First-principles data

r2SCAN gives the hexagonal Pt<sub>3</sub>U (10-13) surface a surface formation energy of 1.61 J m⁻².

r2SCAN gives Sn<sub>4</sub>NiCoLa<sub>2</sub> (Amm2, orthorhombic) an elastic tensor component C<sub>11</sub> of 145 GPa, an elastic tensor component C<sub>12</sub> of 43.4 GPa, an elastic tensor component C<sub>13</sub> of 61.9 GPa, an elastic tensor component C<sub>22</sub> of 117 GPa, an elastic tensor component C<sub>23</sub> of 51.6 GPa and an elastic tensor component C<sub>33</sub> of 127 GPa.

derived from first-order quasi-harmonic phonons in HSE06 (with r2SCAN's k-mesh correction) predicts that ordered Hf<sub>0.875</sub>Zr<sub>0.125</sub>O<sub>2</sub> (P-1, triclinic) has an absolute deviation from 5 × 10⁻⁶/K of the average CLTE between 300 and 1000 K, calculated with HSE06 of 1.8 ppm/K.

r2SCAN+U gives CsSrCrF6 (Imma) a net magnetic moment μ of 0.00 μB/atom.

r2SCAN + spin-orbit coupling gives stannite HgCu<sub>2</sub>SiTe<sub>4</sub> (remark: The undoped crystal's own electrons and holes change the coefficient by 10 μV/K or more up to 10¹⁸ per cm³ at 300 K, up to 10¹⁹ at 600 K and up to 10²⁰ at 900 K, and the second set's often at heavier doping and lower temperature too. Those values, of which some even have their sign reversed, hang on the gap, and on giving electrons and holes the same relaxation time. r2SCAN usually makes a gap too narrow. HSE06 gives these bands a gap of 0.65 eV) an intrinsic conductivity normalised by the relaxation time τ at 300 K of 0.073 ×10¹⁸ per Ω m s, an intrinsic conductivity normalised by the relaxation time τ at 600 K of 0.90 ×10¹⁸ per Ω m s and an intrinsic conductivity normalised by the relaxation time τ at 900 K of 2.7 ×10¹⁸ per Ω m s.

r2SCAN predicts that Bi<sub>2</sub>PtZr<sub>3</sub>Hf<sub>3</sub> (P-62m, hexagonal) has a minimum hafnium–platinum bond distance d<sub>min</sub> of 2.68 Å, a minimum hafnium–bismuth bond distance d<sub>min</sub> of 3.04 Å and a minimum zirconium–bismuth bond distance d<sub>min</sub> of 3.05 Å.

r2SCAN + spin-orbit coupling predicts that CoHfP (Pnma, orthorhombic) (remark: The undoped crystal's own electrons and holes change the coefficient by 10 μV/K or more up to 10²¹ per cm³ at 300 K, up to 10²¹ at 600 K and up to 10²¹ at 900 K, and the second set's often at heavier doping and lower temperature too. Those values, of which some even have their sign reversed, hang on the overlap, and on giving electrons and holes the same relaxation time. r2SCAN can close a real gap. HSE06 gives these bands no gap) has an intrinsic Seebeck coefficient at 300 K of -27 μV/K, an intrinsic Seebeck coefficient at 600 K of -34 μV/K and an intrinsic Seebeck coefficient at 900 K of -39 μV/K.

r2SCAN predicts that SnInSb (P3m1, trigonal) has a lowest zone-centre optic mode frequency (negative when imaginary) of 75.24 cm⁻¹.

r2SCAN+rVV10 gives NaTl₂SbCl₆ (P2₁/c, #14) an electron DOS effective mass of 1.1 m0, a conduction band effective density of states N<sub>c</sub> at 300 K of 2.9e+19 cm^-3, a ΔE to next CB of 0.02 eV, a m<sub>h</sub> of 5.2 m0, a density of states effective mass of holes of 7.4 m0 and a VB effective density of states at 300 K of 5.1e+20 cm^-3.

r2SCAN predicts that AlPdSrSi<sub>2</sub> (I-4m2, tetragonal) has a Drude plasma energy ħΩ_p of 4.44 eV, a √⟨v_F²⟩ of 7.60 ×10⁵ m/s, an electrical resistivity times electron MFP of 19.9 ×10⁻¹⁶ Ω m², a minimum plasma energy ħω_p of 3.66 eV, a maximum plasma frequency of 4.79 eV and a figure of merit ρλ along the optimal transport axis of 17.9 ×10⁻¹⁶ Ω m².

r2SCAN gives Ni<sub>2</sub>La<sub>2</sub>Si (Immm, orthorhombic) an occupation n_5d per La atom of 2.3, a lanthanum 5d band centre (filled states only, Fermi level at zero) of -2.16 eV, an occupation n_4f per La atom of 0.2, a lanthanum 4f band centre (filled states only, Fermi level at zero) of -1.56 eV, an occupation n_3d per Ni atom of 8.8 and a nickel 3d band centre (filled states only, Fermi level at zero) of -1.93 eV.

r2SCAN+rVV10 predicts that AgAlO<sub>2</sub>(10-10) (P6<sub>3</sub>/mmc) covered by ZnGa<sub>2</sub>O<sub>4</sub>(100) (Fd-3m) has a d<sub>min</sub> (film–substrate) of 1.80 Å.

HSEsol predicts that SrHg2InBi (C2/m) has a calculated energy band gap of 0.00 eV.

r2SCAN + spin-orbit coupling predicts that hole transport in lanthanum orthotantalate (I4<sub>1</sub>/a, tetragonal) has a thermoelectric power at 900 K and a carrier density of 1e+18 cm⁻³ of 864 μV/K, a thermoelectric power at 900 K and a carrier density of 1e+19 cm⁻³ of 666 μV/K, a thermoelectric power at 900 K and a carrier density of 1e+20 cm⁻³ of 467 μV/K and a thermoelectric power at 900 K and a carrier density of 1e+21 cm⁻³ of 269 μV/K.

LDA predicts that Sb3AsN4O4 (P1) has a volume of 17.8 Å3/atom.

r2SCAN+U gives MnMgO<sub>3</sub> ilmenite an electron effective mass of 4.40 m0.